First-principles data

FeZr4Si (space group P4/mcc, No. 124) was studied in r2SCAN, where its molecular-field ordering temperature equals 734 K and its Curie-Weiss temperature θ_CW equals 734 K. Rh4Cr3V (space group I4/mmm, No. 139) was studied in r2SCAN, where its molecular-field ordering temperature equals 1320 K and its Curie-Weiss temperature θ_CW equals -1040 K.